At the r2SCAN meta-GGA level, rhombohedral Bi15Gd16SbO48 (space group R3, no. 146) shows a conventional cell volume (hexagonal axes) of 3816 Å³, a number of atoms in the cell of 240 and a volume per atom of 15.90 Å³. According to BLYP, cubic silver thiophosphate (Ag3PS4) (space group P-43m, no. 215) has a cell volume (8 atoms) of 196.1 Å³. At the GGA-PBEsol level, tetragonal GeBiInS4 (space group I-4m2, no. 119) shows a unit-cell volume (14 atoms) of 317.5 Å³. At the GGA-PBEsol level, C15 Co2Ta (space group Fd-3m, no. 227) shows a unit cell volume of 293.2 Å³, a number of formula units Z of 8 and a volume per atom of 12.22 Å³. According to PET-OMat-S (machine-learned potential), hexagonal SnAuPr (space group P6_3/mmc, no. 194) has a volume of the conventional unit cell of 156.0 Å³ and a number of formula units Z of 2. At the r2SCAN meta-GGA level, monoclinic VCu2LiSe3S (space group Cm, no. 8) shows a cell volume (Z = 2) of 370.6 Å³. At the r2SCAN meta-GGA level, hexagonal MoNb5C6 (space group P-62m, no. 189) shows a unit cell volume (12 atoms) of 136.5 Å³ and a volume per atom of 11.38 Å³. At the PET-OMat-S (machine-learned potential) level, monoclinic MnSc2C2 (space group C2/m, no. 12) shows a unit cell volume (20 atoms) of 263.8 Å³. At the r2SCAN meta-GGA level, Ca3MoN4 (space group Pmn21) shows a conventional cell volume (16 atoms) of 261.4 Å³. According to r2SCAN meta-GGA, hexagonal Zr2MgC (space group P6_3/mmc, no. 194) has a volume of the conventional unit cell (8 atoms) of 153.1 Å³. At the GGA-PBEsol level, orthorhombic InZr6Hf (space group Amm2, no. 38) shows a unit cell volume of 1052 Å³ and a number of atoms in the cell of 48. According to GGA-PBEsol, monoclinic CoNiB2 (space group P2_1/m, no. 11) has a unit cell volume of 61.65 Å³ and a number of atoms in the cell of 8. According to MACE-MPA-0 (machine-learned potential), Sn5S2SeTe2 (space group C2/m) has a cell volume of 571.2 Å³ and a number of atoms in the cell of 20. At the r2SCAN meta-GGA level, CsCl-type PbLi shows a unit cell volume of 44.38 Å³ and a number of formula units Z of 1. At the r²SCAN+D4 level, monoclinic AgCuSiSe3 (space group P2_1, no. 4) shows a unit cell volume (12 atoms) of 267.9 Å³. At the PBE+D3(BJ) level, hexagonal zinc diselenide (ZnSe2) (space group P6_3/mmc, no. 194) shows a volume of the conventional unit cell of 120.9 Å³ and a number of atoms in the cell of 6. According to r²SCAN+rVV10, PtNb8Se20 (space group C2/m) has a unit cell volume of 1311 Å³ and a number of atoms in the cell of 58. At the r2SCAN meta-GGA level, monoclinic Ga11Co4Mn9 (space group C2/m, no. 12) shows a volume of the unit cell (Z = 4) of 1327 Å³. According to MACE-MPA-0 (machine-learned potential), ScPt5As (space group P4/mmm) has a volume of the unit cell (7 atoms) of 115.5 Å³. According to r²SCAN+rVV10, LiAlS2 (space group I-42d) has a conventional cell volume (Z = 4) of 313.0 Å³ and a volume per atom of 19.56 Å³. At the r²SCAN+rVV10 level, monoclinic C9H13ClN2O6 (space group P2_1, no. 4) shows a volume of the unit cell of 589.6 Å³ and a number of formula units Z of 2. According to GGA-PBE, La4Mg2PtGe3 (space group Immm) has a unit cell volume (40 atoms) of 1042 Å³. At the MACE-MPA-0 (machine-learned potential) level, trigonal ZnMgTe2 (space group P3m1, no. 156) shows a cell volume of 387.5 Å³ and a number of formula units Z of 3. At the GGA-PBE level, rock-salt titanium nitride shows a unit cell volume of 76.69 Å³ and a number of atoms in the cell of 8. At the GAM level, rhombohedral BiK2CsF6 (space group R3, no. 146) shows a unit cell volume (hexagonal axes) of 688.2 Å³ and a number of formula units Z of 3. At the r²SCAN+D4 level, orthorhombic Br3Cl (space group Pma2, no. 28) shows a unit cell volume of 265.8 Å³ and a number of formula units Z of 2. According to r2SCAN meta-GGA, tetragonal Os5TaTh2O2 (space group I4/mmm, no. 139) has a unit cell volume of 346.6 Å³ and a number of atoms in the cell of 20. At the PET-OMAD-S (machine-learned potential) level, SrTiN2 (space group P4/nmm) shows a volume of the unit cell of 113.6 Å³ and a number of formula units Z of 2. At the r2SCAN meta-GGA level, HfAu (space group P4/nmm) shows a volume of the unit cell of 77.12 Å³ and a number of atoms in the cell of 4. At the HSE06 hybrid DFT level, triclinic Ga2HgSSe3 (space group P1, no. 1) shows a cell volume V (Z = 1) of 178.5 Å³ and a volume per atom of 25.50 Å³. According to r2SCAN meta-GGA, tetragonal SCBO (SrCu2(BO3)2) (space group I4/mcm, no. 140) has a conventional cell volume of 541.2 Å³ and a number of atoms in the cell of 44. According to r2SCAN meta-GGA, cubic Mn23Lu6 (space group Fm-3m, no. 225) has a unit cell volume (116 atoms) of 1971 Å³.